Q: What does r2SCAN meta-GGA give for montroydite (HgO) [Pnma]?
A: The ε∞ is 5.56, the lowest optical phonon frequency at Γ is 36 cm⁻¹, the maximum zone-center phonon frequency with LO-TO splitting is 651 cm⁻¹, the frequency of the softest polar mode is 63 cm⁻¹ and the static birefringence is 0.93.

Q: What does r2SCAN meta-GGA give for rhombohedral CaLaN₂H [#160]?
A: The ε∞ is 6.29.

Task: estimate the r2SCAN meta-GGA result for monoclinic tantalum oxide dichloride [#12].
Answer: ε∞ 4.47, lowest optical phonon frequency at Γ 63 cm⁻¹, maximum zone-center phonon frequency with LO-TO splitting 858 cm⁻¹ and mean infrared-active phonon frequency 108 cm⁻¹

Q: What does r2SCAN meta-GGA give for HfTiO4 [Pnc2]?
A: The ε∞ is 5.27, the lowest optical phonon frequency at Γ is 112 cm⁻¹, the maximum zone-center phonon frequency with LO-TO splitting is 813 cm⁻¹ and the mean infrared-active phonon frequency is 200 cm⁻¹.

Q: What does r2SCAN meta-GGA give for Na3Pb2Cl7 [C2/m]?
A: The ε∞ is 3.45.

Task: estimate the r2SCAN meta-GGA result for orthorhombic Cs₂NaGaSb₂ [#72].
Answer: ε∞ 7.28

Q: What does r2SCAN meta-GGA give for monoclinic PtP₂H₂ [#14]?
A: The ε∞ is 9.56.

Task: estimate the r2SCAN meta-GGA result for tetragonal Cs₂MgHfO₄ [#82].
Answer: ε∞ 3.04, lowest optical phonon frequency at Γ 51 cm⁻¹ and maximum zone-center phonon frequency with LO-TO splitting 796 cm⁻¹

Task: estimate the r2SCAN meta-GGA result for rhombohedral thallium indium diselenide [#166].
Answer: ε∞ 10.80, lowest optical phonon frequency at Γ 40 cm⁻¹, maximum zone-center phonon frequency with LO-TO splitting 200 cm⁻¹, average In BEC 4.28 e and greatest of the three principal refractive indices 3.59

Q: What does HSE06 hybrid DFT give for Tl2CaZnF6 [Fm-3m]?
A: The ε∞ is 2.84, the lowest optical phonon frequency at Γ is 39 cm⁻¹ and the maximum zone-center phonon frequency with LO-TO splitting is 471 cm⁻¹.

Task: estimate the r2SCAN meta-GGA result for monoclinic Sr₂LuNbO₆ [#14].
Answer: ε∞ 4.33, lowest optical phonon frequency at Γ 87 cm⁻¹, maximum zone-center phonon frequency with LO-TO splitting 792 cm⁻¹ and mean infrared-active phonon frequency 164 cm⁻¹

Task: estimate the r2SCAN meta-GGA result for monoclinic lithium tetrafluoroaluminate [#15].
Answer: ε∞ 1.83, lowest optical phonon frequency at Γ 106 cm⁻¹ and maximum zone-center phonon frequency with LO-TO splitting 764 cm⁻¹